cubic LaPd$_3$(100) on cubic GaP(110) was studied in r2SCAN+rVV10 (remark: this method failed a lab check: work of separation), where its work of separation equals 2.48 J/m².
Within r2SCAN+rVV10, P-3m1 Mg3Sb2(0001) on R-3 YI3(0001) is found to have a work of separation of 0.344 J/m², a shortest distance across of 3.02 Å and an interface dipole of -0.659 eV.
cubic RbH(110) on tetragonal CdSnP$_2$(110), coincidence cell 2 was studied in r2SCAN+rVV10, where its work of separation equals 1.07 J/m², its shortest distance across equals 1.83 Å and its interface dipole equals -3.45 eV.
Within r2SCAN+rVV10, MAX-phase Ti$_2$AlN(0001) on tetragonal TiAlN$_2$(001) [rock salt (100)] is found to have a work of separation of 3.12 J/m², a shortest distance across of 2.48 Å and a contact potential of 3.22 eV.
hexagonal WN(0001) on trigonal Ag$_2$BaS$_2$(0001) was studied in r2SCAN+rVV10 (remark: this method failed a lab check: work of separation), where its work of separation equals 2.37 J/m².
tetragonal ZnSnP$_2$(110) on tetragonal CuAlSe$_2$(110) was studied in r2SCAN+rVV10, where its work of separation equals 1.58 J/m², its shortest distance across equals 2.20 Å and its interface dipole equals -0.05 eV.
hexagonal MoS$_2$(0001) on tetragonal Bi$_2$OS$_2$(001) was studied in r2SCAN+rVV10, where its work of separation equals 0.374 J/m², its shortest distance across equals 3.55 Å and its interface dipole equals 0.0890 eV.
cubic ZrC(100) on cubic MgAu(100) was studied in r2SCAN+rVV10, where its work of separation equals 2.64 J/m², its shortest distance across equals 2.19 Å and its contact potential equals -0.91 eV.